{"compound": "orthorhombic Au2 Ga1 In1 S4", "space_group": "#17", "method": "r²SCAN", "remark": "doubtful: it includes the strain energy of another functional's geometry", "formation energy [eV/atom]": -0.4}
{"compound": "monoclinic Ga2O3", "measured": "formation enthalpy -1089.1 kJ/mol (β, monoclinic)", "method": "PBE", "formation energy [eV/atom]": -1.8}
{"compound": "monoclinic Ga1 In3 P3 Sb1", "space_group": "#6", "method": "r²SCAN", "formation energy [eV/atom]": -0.3}
{"compound": "cubic Cu2 Ga1 Zr1", "space_group": "#225", "method": "MS-PBEl", "formation energy [eV/atom]": -0.4}
{"compound": "orthorhombic Si2 Te1", "space_group": "#63", "method": "r2SCAN+rVV10", "formation energy [eV/atom]": 0.0}
{"compound": "rhombohedral Pd8 Sr3 Zn1", "space_group": "#160", "method": "r²SCAN", "formation energy [eV/atom]": -0.5}
{"compound": "trigonal C6 Si2 Ta3 Zr1", "space_group": "#156", "method": "MS-PBEl", "formation energy [eV/atom]": 0.0}
{"compound": "rhombohedral Cd3 Cl8 Zn1", "space_group": "#166", "method": "r2SCAN+rVV10", "formation energy [eV/atom]": -1.4}
{"compound": "BaAs2S4", "space_group": "Cc", "method": "r2SCAN+rVV10", "formation energy [eV/atom]": -0.8}
{"compound": "monoclinic Bi15 Cl15 O16 Po2", "space_group": "#8", "method": "HSE06+D3", "formation energy [eV/atom]": -1.3}
{"compound": "cubic Br1 Cl3 Cs4", "space_group": "#221", "method": "r2SCAN+rVV10", "formation energy [eV/atom]": -2.2}
{"compound": "Sn3S2Se4", "space_group": "P-3m1", "system": "P-3m1 order with 17% unlike pairs", "method": "r2SCAN+D3(BJ)", "formation energy [eV/atom]": -0.5}
{"compound": "monoclinic Al1 In3 Sr2", "space_group": "#8", "method": "r²SCAN", "formation energy [eV/atom]": -0.5}
{"compound": "trigonal As1 B1 In2 N2", "space_group": "#156", "method": "r²SCAN", "formation energy [eV/atom]": 0.1}
{"compound": "Sr3MnFeO7", "space_group": "Cmmm", "method": "r²SCAN", "formation energy [eV/atom]": -2.6}
{"compound": "monoclinic K3 Mo2 O8", "space_group": "#15", "method": "r2SCAN+U", "formation energy [eV/atom]": -2.0}